Simulation summary

- trigonal In₂O in P3̄m1: r2SCAN enthalpy of formation -0.77 eV per atom
- monoclinic LiIn₂PaSe₄ in P2/m: r²SCAN + SOC hole-band spin splitting 0.00 meV, valence-band spin-splitting strength α_v 0.00 eV Å, conduction-band spin splitting 0.00 meV, conduction band spin splitting parameter α_c 0.00 eV Å
- orthorhombic SrPbBrCl₃ in Pmm2: r²SCAN+rVV10 effective mass of electrons 0.42 m₀
- Fe8Co2Si in C2/m: r2SCAN elastic stiffness constant C44 128 GPa, elastic stiffness constant C55 116 GPa, elastic stiffness constant C66 135 GPa, elastic stiffness constant C15 41.8 GPa, elastic stiffness constant C25 3.2 GPa, elastic stiffness constant C35 -40.4 GPa
- orthorhombic Hf₂ZrSnN in Cmcm: r2SCAN average Bader charge of Hf 1.24 e, average Bader charge of Zr 1.19 e, average Bader charge of Sn -1.68 e, average Bader charge of N -1.99 e
- hexagonal Zr₆NiGa₂ in P6̄2m: r2SCAN density 6.90 g cm⁻³, energy relative to competing phases 10 meV/atom, cohesive energy E_c 5.39 eV per atom, DOS at the Fermi level 1.07 per eV per atom
- tetragonal K₃Zn₂HF₆ in I4/mmm: r2SCAN energy separation between the two highest valence bands 1.23 eV
- LiSc3Ru2 in P4/mmm: r2SCAN Sc 3d orbital occupancy per atom 1.8, E_F-referenced center of mass of the occupied Sc 3d partial DOS -1.74 eV, Ru 4d orbital occupancy per atom 7.6, E_F-referenced center of mass of the occupied Ru 4d partial DOS -1.97 eV
- orthorhombic NaCuZrS₃ in Cmcm, holes: r²SCAN + SOC (remark: The undoped crystal's own electrons and holes change the coefficient by 10 μV/K or more up to 10¹⁸ per cm³ at 600 K and up to 10¹⁹ at 900 K, and the second set's often at heavier doping and lower temperature too. Those values hang on the gap, and on giving electrons and holes the same relaxation time. r2SCAN usually makes a gap too narrow. HSE06 gives these bands a gap of 1.40 eV) peak τ-scaled power factor σS²/τ at 300 K 9.6 ×10¹⁰ W/(m K² s), peak τ-scaled power factor σS²/τ at 600 K 18 ×10¹⁰ W/(m K² s), peak τ-scaled power factor σS²/τ at 900 K 28 ×10¹⁰ W/(m K² s)
- crystalline Rh on top of amorphous Al₂O₃: r²SCAN with HSE06 band edges (remark: a learned potential made the glass; doubtful) barrier height Φ_Bp 3.533 eV
- monoclinic Na₂HgS₂ in P2₁/c: r²SCAN+rVV10 calculated E_g 2.19 eV
- orthorhombic MnCo₃Ga₂ in Cmmm: PBEsol a-axis lattice constant 3.983 Å, cell parameter along the b axis 11.93 Å, c-axis lattice parameter 2.897 Å, density 8.957 g cm⁻³, average distance from each atom to its closest neighbor 2.436 Å, average distance from Mn to its 14 nearest neighbors 2.612 Å
- triclinic Cs₂Hg₃Sn₂S₈ in P1̄, holes: r²SCAN + SOC peak τ-scaled power factor σS²/τ at 300 K 8.2 ×10¹⁰ W/(m K² s)
- orthorhombic K₂B₂S₅ in Aea2: HSE06 calculated E_g 3.77 eV
- monoclinic CoPdPt₃ in C2/m: r2SCAN elastic stiffness constant C46 17.1 GPa
- Hf4CoGa3 in Pmm2: BEEF-vdW calculated E_g 0.00 eV
- 6H-CaAlSi in P63/mmc: r2SCAN plasma frequency 3.57 eV, root mean square (RMS) electron velocity on the Fermi surface 5.78 ×10⁵ m/s, interconnect figure of merit ρλ 23.3 ×10⁻¹⁶ Ω m², ω_p,min 2.10 eV, Drude plasma energy (maximum over directions) 4.11 eV, ρ × λ (best axis) 17.9 ×10⁻¹⁶ Ω m²
- tetragonal LiScO₂ in I4₁/amd, electrons: HSE06 + SOC thermopower at 600 K for a doping level of 1e+18 cm⁻³ -563 μV/K, thermopower at 600 K for a doping level of 1e+19 cm⁻³ -366 μV/K, thermopower at 600 K for a doping level of 1e+20 cm⁻³ -184 μV/K, thermopower at 600 K for a doping level of 1e+21 cm⁻³ -97 μV/K
- La3Co3Ag in P63/m: r2SCAN Ag 4d orbital occupancy per atom 9.8, E_F-referenced center of mass of the occupied Ag 4d partial DOS -5.04 eV
- HgPdP2O7 in C2/c, at 300 K: r2SCAN median heat-carrier speed 1.9 km s⁻¹
- Rb2MgSe2 in Ibam: r²SCAN + SOC hole-band spin splitting 0.00 meV, valence-band spin-splitting strength α_v 0.00 eV Å, conduction-band spin splitting 0.00 meV, conduction band spin splitting parameter α_c 0.00 eV Å
- BaLuAgS3 in Cmcm, +0.5% biaxial strain in the (001) plane: r2SCAN longest Ag bond length in the first coordination shell 2.529 Å, (001) out-of-plane strain -0.296 %
- triclinic Ni₂CoTi₃(PO₄)₆ in P1: r²SCAN+U G 61.5 GPa, Young's modulus of elasticity 161 GPa, transverse contraction ratio 0.31, density 3.43 g cm⁻³, B 140 GPa, universal anisotropy index A^U 0.07
- Na2Co(HPO3)2 in P212121: r²SCAN+U Weiss temperature -13 K
- cubic BAs in F4̄3m, carbon-for-arsenic substitution paired with an arsenic monovacancy: r2SCAN (remark: C_As–v_As(-1) can rearrange into a lower defect; C_As–v_As(-2) can rearrange into a lower defect; at or just beyond a band edge in HSE06) E(2−/1−) - E_VBM 1.53 eV
- orthorhombic Al₂PAs in Pmn2₁, uniaxial strain ∥ [010]: -1.2%: PBEsol+D3(BJ) calculated E_g 1.48 eV
- Sb2GaP2As in I4mm: OFR2 V/N 21.7 Å³/atom
- Gd1.167Y1.833GaO6 in Cmc21, random alloy: r2SCAN energy of mixing 1.3 meV/atom, regular solution parameter Ω 0.019 eV per shared site, density 6.31 g cm⁻³, relative volume of mixing ΔV_mix/V_Vegard 0.0 %
- rhombohedral KAuF₆ in R3̄m, holes: r²SCAN + SOC (remark: The holes are so heavy that they may hop rather than move in bands, which the calculation assumes) thermopower at 600 K for a doping level of 1e+18 cm⁻³ 839 μV/K, thermopower at 600 K for a doping level of 1e+19 cm⁻³ 641 μV/K, thermopower at 600 K for a doping level of 1e+20 cm⁻³ 442 μV/K, thermopower at 600 K for a doping level of 1e+21 cm⁻³ 239 μV/K
- tetragonal NaLiBe₂As₂ in P4/nmm: HSE06 calculated direct band gap 1.76 eV
- ZnSe(110)/cubic ZnS(110) interface: r²SCAN+rVV10 interfacial work of separation 1.25 J/m^2, shortest interfacial contact distance 2.31 Å, dipole potential step across the interface 0.0470 eV
- interface of AlₓGa₁₋ₓP (x = 0.8125) with AlAs₁₋ₓPₓ (x = 0.875), pseudomorphic on GaP(001): HSE06 + SOC CBM of AlAs₀.₁₂₅P₀.₈₇₅ relative to Al₀.₈₁₂₅Ga₀.₁₈₇₅P -0.121 eV, VBM of Al₀.₈₁₂₅Ga₀.₁₈₇₅P relative to AlAs₀.₁₂₅P₀.₈₇₅ -0.014 eV, calculated bandgap of Al₀.₈₁₂₅Ga₀.₁₈₇₅P 2.208 eV, calculated bandgap of AlAs₀.₁₂₅P₀.₈₇₅ 2.074 eV